Computed values

Ba7Sn3O2 (Cmmm)
functional: r2SCAN
density: 5.57 g/cm³

LaHgAsO (P4/nmm, No. 129)
functional: HSE06
density: 8.600 g/cm³
mean distance to the nearest neighbour: 2.600 Å
lattice constant a: 4.243 Å
lattice constant c: 9.233 Å
mean distance from the Hg site to its 8 nearest neighbours: 2.895 Å

RbYbSe2 (R-3m, No. 166), -0.5% isotropic strain within the (0001) plane
functional: HSE06
density: 5.883 g/cm³

non-crystalline Si-Al-Li-O (cation ratio Si:Al:Li = 59:33:8)
functional: r2SCAN+rVV10
remark: a learned potential made the glass
density: 2.447 g/cm³
Young's modulus: 83.353 GPa
mean coordination of the cations: 4.089
mean bond length: 1.707 Å
formation energy: -2.990 eV/atom

Si31O60(PO4) (C2, No. 5)
functional: r2SCAN
density: 2.31 g/cm³
cohesive energy: 6.39 eV/atom

Fe5Al2Si (I4/mmm)
functional: r2SCAN
density: 6.32 g/cm³

MoRe2Si (Fm-3m, No. 225)
functional: PBEsol
density: 14.68 g/cm³
energy above competing phases: 257 meV/atom
states at Fermi level: 0.74 per eV per atom

Nb2VCr (P4/mmm, No. 123)
functional: PBEsol
density: 8.094 g/cm³
mean distance to the nearest neighbour: 2.668 Å
lattice constant a: 3.085 Å
lattice constant c: 6.224 Å
mean distance from the Cr site to its 8 nearest neighbours: 2.657 Å

Ba2InAuAs2 (P-6m2)
functional: r2SCAN
density: 6.832 g/cm³
mean distance to the nearest neighbour: 2.951 Å
lattice constant a: 4.649 Å
lattice constant c: 9.559 Å
mean distance from the In site to its 3 nearest neighbours: 2.684 Å

Au3Hg7 (Im-3m, No. 229)
functional: r2SCAN
density: 13.97 g/cm³
energy above competing phases: 36 meV/atom
cohesive energy: 1.33 eV/atom
states at Fermi level: 0.33 per eV per atom

Ag2ZrGa (Cmcm, No. 63)
functional: r2SCAN
density: 8.50 g/cm³
energy above competing phases: 104 meV/atom
cohesive energy: 3.83 eV/atom
states at Fermi level: 0.54 per eV per atom

La2TaNbO8 (Cm)
functional: r2SCAN
density: 6.875 g/cm³
mean distance to the nearest neighbour: 2.018 Å
lattice constant a: 14.67 Å
lattice constant b: 3.951 Å
lattice constant c: 5.664 Å
β of the conventional cell: 90.13 °

TiNiP2 (P6_3/mmc, No. 194)
functional: r2SCAN
density: 5.09 g/cm³
energy above competing phases: 111 meV/atom
cohesive energy: 4.83 eV/atom
states at Fermi level: 0.53 per eV per atom

CuGeO3 (P2_1/c, No. 14)
functional: r2SCAN+U
density: 5.98 g/cm³
energy above competing phases: 61 meV/atom
measured: CuGeO3 (Pmma): density = 5.11 g/cm³

Ba3IrO5 (Immm, No. 71)
functional: r2SCAN
density: 7.58 g/cm³
energy above competing phases: 18 meV/atom
cohesive energy: 5.32 eV/atom

Hf3Cu4Si2 (P-62m)
functional: r2SCAN
density: 10.44 g/cm³
energy above competing phases: -27 meV/atom
cohesive energy: 5.42 eV/atom
states at Fermi level: 0.33 per eV per atom